At the DFT-r2SCAN level, tetragonal CuBaSi2O6 (I41/acd, No. 142) (calculated at 600 K) shows a κ-weighted median phonon group velocity for transport along the least conductive direction of 1.7 km s⁻¹ and a κ-weighted median phonon lifetime for transport along the least conductive direction of 2.0 ps. At the DFT-r2SCAN level, monoclinic MgBi2O4 (C2/m, No. 12) (calculated at 300 K) shows a κ-weighted median phonon group velocity for transport along the most conductive direction of 2.2 km s⁻¹ and a median τ of heat-carrying phonons along the κ_max direction of 4.7 ps. At the r2SCAN+rVV10 level, rhombohedral CoGeTe3 (R-3, No. 148) (calculated at 600 K) shows a κ-weighted median phonon group velocity for transport along the least conductive direction of 1.3 km s⁻¹ and a κ-weighted median phonon lifetime for transport along the least conductive direction of 55 ps. At the r2SCAN+U level, Ag2NiRhF8 (P2/m) (at 300 K) shows a κ-weighted median phonon group velocity for transport along the least conductive direction of 2.1 km s⁻¹ and a κ-weighted median phonon lifetime for transport along the least conductive direction of 3.0 ps. According to r2SCAN+rVV10, monoclinic Ca3Na2Br8 (C2/m, No. 12) (calculated at 300 K) has a κ-weighted median phonon group velocity for transport along the least conductive direction of 0.79 km s⁻¹ and a κ-weighted median phonon lifetime for transport along the least conductive direction of 6.2 ps. According to DFT-r2SCAN, KZn4AsP2 (R-3m) (at 300 K) has a κ-weighted median phonon group velocity for transport along the most conductive direction of 1.7 km s⁻¹ and a median τ of heat-carrying phonons along the κ_max direction of 2.6 ps. At the r2SCAN+rVV10 level, monoclinic PtSeS (C2/m, No. 12) (calculated at 300 K) shows a κ-weighted median phonon group velocity for transport along the least conductive direction of 0.92 km s⁻¹ and a κ-weighted median phonon lifetime for transport along the least conductive direction of 93 ps.